First-principles data

PBEsol+DMFT gives scandium molybdenum boride (Sc$_2$MoB$_6$) (#191) a Sommerfeld coefficient γ of 3.618 mJ/(mol K²).
PBEsol+DMFT gives the W-Fe-Ni compound WFe$_2$Ni (#123) ((001)-plane biaxial strain: -0.8%) a Sommerfeld coefficient γ of 16.740 mJ/(mol K²).
PBEsol+DMFT predicts that Ge$_2$TiTe$_4$ (#12) has a Sommerfeld coefficient γ of 3.269 mJ/(mol K²).
PBEsol+DMFT predicts that titanium platinum silicide (TiPtSi) (#189) has a Sommerfeld coefficient γ of 3.906 mJ/(mol K²).